* Cr₂PdTe₆ [P3̄1m, #162]: optB88-vdW density of states within about 0.2 eV of the Fermi energy 0.435 states/eV per atom, spin polarization P close to the Fermi level 33.12 %, maximum local spin moment 2.732 Bohr magnetons
* Mo₃Ru [Pm3̄n, #223]: r²SCAN ΔHf 0.06 eV/atom
* CsKNi(CN)4 [C2/c]: r²SCAN distance between the nearest carbon and nitrogen atoms 1.16 Å, distance between the nearest nickel and carbon atoms 1.83 Å, distance between the nearest potassium and nitrogen atoms 2.80 Å, distance between the nearest cesium and nitrogen atoms 3.30 Å
* 4H-SiC/a-Er₀.₅Ga₀.₅O₀.₉₁N₀.₃₉ interface: r2SCAN with hybrid band edges (remark: a learned potential made the glass; this method failed a lab check: barrier for electrons; 4f levels left out) conduction-band offset ΔEc (insulator relative to the semiconductor) -0.546 eV
* Sr₅Ir₆O₁₈ [Im3̄, #204]: r²SCAN volumetric mass density 7.77 g/cm^3, ΔE vs. competing phases 148 meV atom⁻¹, atomisation energy per atom 5.13 eV/atom, N(EF) 0.46 per eV per atom
* ReOF2 [C2/m]: r2SCAN+rVV10 average interlayer distance d 5.402 Å
* Zn₂FeAl₃O₈ [R3̄m, #166]: r2SCAN+U shifted to the HSE06 gap long-wavelength limit of the optical refractive index n∞ 1.86, high-frequency relative permittivity 3.45, 589 nm refractive index 1.89, long-wavelength Δn 0.066, birefringence at 589 nm 0.075, Abbe value 33
* thorium titanate [C2/c, #15], at 600 K: r²SCAN wavenumber below which vibrational modes carry 50% of the heat current 57 cm^-1, wavenumber below which vibrational modes carry 90% of the heat current 291 cm^-1